With DFT (r2SCAN), we obtain for hexagonal AuInY (P-62m, #189) a constant-volume heat capacity at 50 K of 36.6 J/(mol K), a constant-volume heat capacity at 100 K of 60.6 J/(mol K), a constant-volume heat capacity at 200 K of 70.8 J/(mol K), a constant-volume heat capacity at 298 K of 72.9 J/(mol K), a constant-volume heat capacity at 600 K of 74.4 J/(mol K) and a constant-volume heat capacity at 1000 K of 74.7 J/(mol K).

With PBEsol+DMFT, we obtain for orthorhombic RuTi3 (Immm, #71) an electronic specific-heat coefficient γ of 12.736 mJ/(mol K²).

Calculations on Ge3AsTe6 (P21/m) with r2SCAN+rVV10 yield a distance to the convex hull of 81 meV per atom, a cohesive energy (E_coh) of 2.99 eV atom⁻¹, a density of states at the Fermi energy of 0.29 per eV per atom, an unenhanced Sommerfeld coefficient γ of 6.8 mJ/(mol K²), a mass density of 6.09 g cm⁻³ and a formation energy with SOC of 0.038 eV atom⁻¹.

Calculations on Cu2CoSbO5 (P21/c) with PET-OMat, harmonic, at constant volume, on a structure that the potential relaxed and DFT didn't yield a harmonic vibrational heat capacity at T = 298 K using a machine-learning force field (MLFF) of 177.3 J/(mol K).

With DFT (r2SCAN), we obtain for MgV4Ir5 (P4/mmm) a distance to the convex hull of 40 meV per atom, a cohesive energy (E_coh) of 6.14 eV atom⁻¹, a density of states at the Fermi energy of 0.68 per eV per atom, an unenhanced Sommerfeld coefficient γ of 15.9 mJ/(mol K²), a mass density of 14.06 g cm⁻³ and a formation energy with SOC of -0.537 eV atom⁻¹.

Calculations on orthorhombic CoGa2Zr (Cmcm, #63) with DFT (r2SCAN) yield a distance to the convex hull of 0.0 meV per atom, a cohesive energy (E_coh) of 4.54 eV atom⁻¹, a density of states at the Fermi energy of 0.42 per eV per atom, an unenhanced Sommerfeld coefficient γ of 3.96 mJ/(mol K²) and a mass density of 7.92 g cm⁻³.

With DFT (r2SCAN), we obtain for orthorhombic Fe5Hf6Rh (Immm, #71) a distance to the convex hull of 46 meV per atom, a cohesive energy (E_coh) of 5.85 eV atom⁻¹, a density of states at the Fermi energy of 0.41 per eV per atom, an unenhanced Sommerfeld coefficient γ of 11.6 mJ/(mol K²), a mass density of 12.72 g cm⁻³ and a formation energy with SOC of -0.285 eV atom⁻¹.

With PET-MAD, harmonic, on a structure that the potential relaxed and DFT didn't, we obtain for Sr2ZnSiS5 (Pbca) an edge ratio ν_high/ν_low of the lowest-lying vibrational band gap predicted by an ML potential (1 for a gapless spectrum) of 1.03, a zero-point vibrational energy (ZPVE) from a machine-learning interatomic potential of 40.0 meV per atom and a vibrational contribution to the entropy at T = 298 K (ML potential) of 274.5 J/(mol K).